Calculated properties

At the r²SCAN level, La3Pt8Zn in R3m shows a resistivity times mean free path along worst axis of 26.3 ×10⁻¹⁶ Ω m².